Calculated properties

Q: What does r²SCAN give for hexagonal Fe5Mn in #191?
A: The cell volume (6 atoms) is 82.38 Å³.

Task: estimate the PBEsol result for orthorhombic BaO3 in #41.
Answer: volume of the unit cell 261.8 Å³ and number of formula units Z 4